Simulation summary

r2SCAN predicts that Rb₄Pt₃S₅ (rubidium platinum sulfide) [P6₃/mcm, No. 193] (temperature: 300) has a lattice thermal conductivity along c at 300 K by the Boltzmann equation in r2SCAN of 0.46 W/(m K). r2SCAN predicts that CoBO₃ [R-3c, No. 167] (temperature: 300) has a lattice thermal conductivity along c at 300 K by the Boltzmann equation in r2SCAN of 64.54 W/(m K). r2SCAN predicts that 2H-SiC (temperature: 300) has a lattice thermal conductivity along c at 300 K by the Boltzmann equation in r2SCAN of 428.86 W/(m K). In the lab, SiC (6H, P63mc) shows a thermal conductivity of 273 W/(m K) (single crystal, along c, 300 K, semi-insulating). r²SCAN+rVV10 gives Nb₂SiTe₄ [P2₁/c, No. 14] (temperature: 300) a lattice thermal conductivity along c at 300 K by the Boltzmann equation in r2SCAN of 18.67 W/(m K). r²SCAN+rVV10 predicts that chalcopyrite BeGeAs₂ (temperature: 300) has a lattice thermal conductivity along c at 300 K by the Boltzmann equation in r2SCAN of 45.92 W/(m K) and a rise in the lattice thermal conductivity in r2SCAN with dispersion forces at 300 K with one isotope of each element of 5.6 %. r²SCAN+rVV10 predicts that ordered W₀.₅Mo₀.₅Te₂ [P-6m2, No. 187] (temperature: 300) has a lattice thermal conductivity along c at 300 K by the Boltzmann equation in r2SCAN of 1.70 W/(m K). r2SCAN gives NaCaTi₂W₂Co₄GeAs₅ [Pm, No. 6] (temperature: 300) a lattice thermal conductivity along c at 300 K by the Boltzmann equation in r2SCAN of 2.38 W/(m K). r2SCAN predicts that BeB₂C₂ [Pmmn, No. 59] (temperature: 300) has a lattice thermal conductivity along c at 300 K by the Boltzmann equation in r2SCAN of 161.45 W/(m K) and a rise in the lattice thermal conductivity in r2SCAN at 300 K with one isotope of each element of 6.7 %. r2SCAN predicts that ScNb₃O₆ (scandium niobium oxide) [P-62m, No. 189] (temperature: 300) has a lattice thermal conductivity along c at 300 K by the Boltzmann equation in r2SCAN of 16.12 W/(m K). r²SCAN+rVV10 gives LiSi2As3 [Cmc21] (temperature: 300) a lattice thermal conductivity along c at 300 K by the Boltzmann equation in r2SCAN of 15.39 W/(m K). r²SCAN+rVV10 gives Zn2SnSiAs4 [I-42m] (temperature: 300) a lattice thermal conductivity along c at 300 K by the Boltzmann equation in r2SCAN of 15.37 W/(m K). r²SCAN+rVV10 gives Al₂GeTe [I-42d, No. 122] (temperature: 300) a lattice thermal conductivity along c at 300 K by the Boltzmann equation in r2SCAN of 21.48 W/(m K).